crystal & space group & case & functional & remark & formation energy (E$_{F}$ = E$_{g}$/2) [eV] \\
\hline
Y$_{2}$S$_{3}$ (yttrium sulfide) & Pnma & Tm substitutional on Y (Tm$_{Y}$), 4c site (0.01, 0.25, 0.19), most favorable growth conditions for this defect & r²SCAN with HSE06 band edges & - & 0.12 \\
SeSi$_{2}$ & Cmcm & Sb substitutional on Se (Sb$_{Se}$), defect formation energy minimized over growth conditions & r²SCAN+rVV10 with HSE06 band edges & further charges may be stable & 0.80 \\
O-form O$_{5}$P$_{2}$ & - & Cl substitutional on O (Cl$_{O}$), 16b position, fractional coordinates 0.08, 0.31, 0.02, optimal growth conditions for forming the defect & r²SCAN with HSE06 band edges & further charges may be stable & 1.20 \\
PtS & P42/mmc & As on S's site, in the growth that favours it most & r²SCAN with HSE06 band edges & - & 0.93 \\
HgCd$_{3}$Te$_{4}$ (mercury cadmium telluride) & P-4m2 & Hg on the Cd site (Hg$_{Cd}$), Wyckoff 2f, x = 0.5, y = 0.5, z = 0.25, most favourable chemical potentials for this defect & r²SCAN+rVV10 with HSE06 band edges & - & 0.02 \\
15R-SZn & - & O substitutional on S (O$_{S}$), Wyckoff 3a (0, 0, 0.58), at the chemical potential limit that most favors the defect & r²SCAN with HSE06 band edges & - & 0.63 \\
CdS (cadmium sulfide) & P6$_{3}$mc & N substitutional on S (N$_{S}$), Wyckoff 2b, x = 1/3, y = 2/3, z = 0.96, at the chemical potential limit most favourable to the defect & r²SCAN+rVV10 with HSE06 band edges & - & 3.00 \\
monoclinic NaS$_{2}$Sb & C2/c & Sb self-interstitial (Sb$_{i}$), defect formation energy minimized over growth conditions & r²SCAN with HSE06 band edges & further charges may be stable & 2.22 \\
GeS2 & P42/nmc & Ge vacancy, in the growth that favours it most & r²SCAN+rVV10 with HSE06 band edges & - & 2.05 \\
C & Fd-3m & P on C's site, in the growth that favours it most & r²SCAN with HSE06 band edges & further charges may be stable & 4.88 \\
CdP$_{4}$ (cadmium phosphide) & P2$_{1}$/c & Se substitutional on P (Se$_{P}$), 4e position (0.26, 0.21, 0.75), grown under conditions most conducive to this defect & r²SCAN with HSE06 band edges & further charges may be stable & 1.42 \\
alpha-MoO3 & Pnma & interstitial O, in equilibrium with the phases into which the crystal would decompose & r²SCAN+rVV10 with HSE06 band edges & - & 2.06 \\